First-principles data

Within a learned potential, quasi-harmonic to first order, at constant pressure, without any electrons' part, on a structure that the potential relaxed and DFT didn't, TiSn<sub>2</sub>O<sub>6</sub> (space group P4<sub>2</sub>/mnm) is found to have a molar heat capacity C<sub>p</sub> at 300 K using a machine-learning force field of 165.6 J/(mol K).